Simulation summary

r2SCAN+rVV10 predicts that TlSnPS4 (Pna21) has a conduction-band effective mass of 0.63 m_0.
r2SCAN+U predicts that CoO8P2V (P2_1/m, No. 11) has a conduction-band effective mass of 9.50 m_0.
r2SCAN meta-GGA predicts that calcium gallate (Pna2_1, No. 33) has a conduction-band effective mass of 0.38 m_0.
r2SCAN meta-GGA gives BiO6Ra2Sc (Fm-3m, No. 225) a conduction-band effective mass of 0.55 m_0.
r2SCAN+SOC predicts that Th4N4BrF3 (I4mm) has a conduction-band effective mass of 0.95 m_0.
HSE06 hybrid DFT predicts that CaKO4P (P2_1/c, No. 14) has a conduction-band effective mass of 0.57 m_0.
HSE06 hybrid DFT gives Al3Au4GaZr4 (P-43m, No. 215) a conduction-band effective mass of 0.34 m_0.
TASK predicts that InO3Si (P-31m, No. 162) (-3% [1-100] uniaxial strain, lateral dimensions fixed) has a conduction-band effective mass of 0.41 m_0.